First-principles data

r²SCAN gives BaMg2(SO4)3 in R-3c a conventional cell volume (hexagonal axes, Z = 6) of 1466 Å³.